DFT results

* Au3CaSi in P4/nmm, (100) slab: DFT-r2SCAN surface energy 0.82 J m⁻²